Computed values

compound	space group	functional	result
MgAu$_{2}$Zn$_{5}$	C2/m, #12	PET-MAD-S 1.6 (machine-learned potential)	unit-cell volume 258.3 Å³; number of formula units Z 2
Mg$_{2}$Hg$_{4}$Se$_{3}$S$_{3}$	P1, #1	PET-OMAD-S (machine-learned potential)	cell volume (12 atoms) 311.5 Å³; volume per atom 25.96 Å³
La2PtCuAs2O2	P-4m2	r2SCAN	conventional cell volume 147.0 Å³; number of formula units Z 1; volume per atom 18.38 Å³
Ca$_{2}$ZnO$_{3}$	Immm, #71	HSE06	cell volume (Z = 2) 148.7 Å³
NaCa$_{7}$Ta$_{32}$O$_{88}$	P312, #149	r2SCAN	cell volume V (Z = 1) 1650 Å³
MnInF3	Pm-3m	r2SCAN+U	cell volume V 76.20 Å³; number of atoms in the cell 5
Ba$_{2}$PdCu	P2$_{1}$/m, #11	r2SCAN	volume of the conventional unit cell 253.2 Å³; number of atoms in the cell 8
Fe21Al2B6	Fm-3m	r2SCAN	unit-cell volume (116 atoms) 1217 Å³
LaPb$_{3}$	Pm$\bar{3}$m, #221	LDA	conventional cell volume 112.4 Å³; number of formula units Z 1
Mn16Si15O45(CO3)	P1	r2SCAN+U	volume of the unit cell (80 atoms) 917.6 Å³; volume per atom 11.47 Å³
hexagonal KTi3Mo10S26	P-6, #174	r2SCAN	unit cell volume 970.4 Å³; number of atoms in the cell 40; volume per atom 24.26 Å³
Th$_{2}$GeO$_{6}$	C2/c, #15	r2SCAN	conventional cell volume 983.5 Å³; number of atoms in the cell 72
Ti$_{2}$V$_{11}$Al$_{3}$	Pm$\bar{3}$m, #221	r2SCAN	conventional cell volume 235.8 Å³; number of formula units Z 1
CsCl-type LaZn	Pm$\bar{3}$m, #221	PBEsol+SOC	unit-cell volume (Z = 1) 50.17 Å³
TiSnS4	P-3m1	PBE+D3(BJ)	unit-cell volume 122.6 Å³; number of atoms in the cell 6
PbCdSnTe$_{3}$	P3m1, #156	r2SCAN	conventional cell volume (Z = 1) 190.2 Å³
rock-salt YS	Fm-3m	r2SCAN	unit cell volume 168.4 Å³; number of formula units Z 4
Pb$_{3}$ZnTe$_{4}$	P$\bar{4}$3m, #215	vdW-DF-C09	cell volume V 338.3 Å³; number of formula units Z 1
tetragonal hafnium dihydride	-	LDA	unit cell volume (6 atoms) 49.80 Å³
Li5Ca3MnN6	P31m	r2SCAN	unit-cell volume 174.9 Å³; number of formula units Z 1
Fe$_{3}$NiB$_{2}$	Fmm2, #42	r2SCAN	volume of the unit cell 216.0 Å³; number of atoms in the cell 24
Si5C	Cm	PBEsol	conventional cell volume (Z = 2) 198.7 Å³
PtTi2	Immm	PBEsol	volume of the unit cell (6 atoms) 96.84 Å³; volume per atom 16.14 Å³
Nd2O3	P-3m1	PET-OMat-S (machine-learned potential)	unit cell volume (5 atoms) 78.36 Å³